Within the Bethe-Salpeter equation (on r2SCAN's bands, from HSE06's gap), In2HfI6 (space group R-3) (gap: HSE06) is found to have an optical gap (first bright exciton, based on the HSE06 fundamental gap) of 2.13 eV.